Task: estimate the HSE06 with spin–orbit coupling result for holes in ordered SrSe0.5S0.5 (space group P4/mmm).
Answer: peak thermoelectric power factor per relaxation time at 300 K 6.3 ×10¹⁰ W/(m K² s), peak thermoelectric power factor per relaxation time at 600 K 21 ×10¹⁰ W/(m K² s) and peak thermoelectric power factor per relaxation time at 900 K 43 ×10¹⁰ W/(m K² s)

Task: estimate the DFT-LDA result for Fe3 Mn1 (space group P4/mmm) (remark: doubtful: it includes the strain energy of another functional's geometry).
Answer: ΔE vs. Fm-3m order -13.13 meV/atom